[r2SCAN meta-GGA] amorphous W76B24 (remark: a learned potential made the glass): electrical resistivity at 300 K from the Kubo-Greenwood formula = 160 μΩ cm
[r2SCAN meta-GGA] ZrTa2Mo in Immm, #71: modulus of the tantalum nuclear quadrupole coupling e²Qq/h = 407 MHz, max. NQR freq. (Ta) = 84.6 MHz, Mo-site Vzz = 5.07 ×10²¹ V/m², (Vxx − Vyy)/Vzz at the Mo site = 0.88, modulus of the molybdenum nuclear quadrupole coupling e²Qq/h = 2.70 MHz, max. NQR freq. (Mo) = 0.727 MHz
[r2SCAN+rVV10 with HSE06 band edges] tetragonal YSi2(001) contact on cubic GaP(110) (remark: this method failed a lab check: a barrier's change between two metals on one substrate): n-type Schottky barrier height = 1.33 eV, p-type Schottky barrier height = 0.88 eV
[SevenNet-0 (machine-learned potential)] Ca8Te3SeCl8 in C2/m, #12 (remark: without LO-TO splitting): highest phonon wavenumber at q = 0 (without LO–TO splitting) = 279 cm^-1